Computed values

Within WC, MgAgZn (Imma) is found to have an E_form of -0.22 eV/atom.
Electron carriers in Mg₂Si₂AsP₃ (C2) was studied in r²SCAN + SOC, where its thermopower S with 1e+18 carriers/cm³ at 900 K equals -529 μV K⁻¹, its thermopower S with 1e+19 carriers/cm³ at 900 K equals -335 μV K⁻¹ and its thermopower S with 1e+20 carriers/cm³ at 900 K equals -173 μV K⁻¹.